Computed values

Calculations on Pu2AsS (R-3m) with DFT-r2SCAN yield a mean Bader atomic volume of plutonium of 21.5 Å3, a mean Bader atomic volume of arsenic of 28.8 Å3 and a mean Bader atomic volume of sulfur of 25.1 Å3.